Calculated properties

We ran the study of a defect in DD-RSH-CAM (on r2SCAN's structures) on S vacancy in LiCuMgSnS4 [Pc] and found that its donor level below the CBM (DD-RSH-CAM) is 2.25 eV and its DD-RSH-CAM energy separation between the deepest anion vacancy level and the nearer band edge is 0.83 eV.
When substitutional arsenic on the selenium site in MgBeSe$_{2}$ [#122] is calculated with the study of a defect in DD-RSH-CAM (with r2SCAN's lattice and size correction), the donor level below the CBM (DD-RSH-CAM) is 2.91 eV, the defect acceptor ionization energy E$_{A}$ − E$_{V}$ from DD-RSH-CAM is 1.81 eV and the DD-RSH-CAM energy separation between the deepest defect level and the nearer of the VBM and CBM is 1.81 eV.